Computed values

## orthorhombic C11H12Cl2N2S2 (Fdd2, no. 43)
r2SCAN+rVV10 results
S NQCC (absolute value): 34.6 MHz
highest nuclear quadrupole resonance frequency of sulfur: 19.5 MHz
Cl-site Vzz: 2.62 ×10²¹ V/m²
EFG asymmetry parameter η at the Cl site: 0.47
Cl NQCC (absolute value): 5.17 MHz
highest nuclear quadrupole resonance frequency of chlorine: 2.68 MHz

## hexagonal Pa2ZnAl3 (P63/mmc, no. 194)
r2SCAN meta-GGA results
Al NQCC (absolute value): 6.74 MHz
highest nuclear quadrupole resonance frequency of aluminum: 2.00 MHz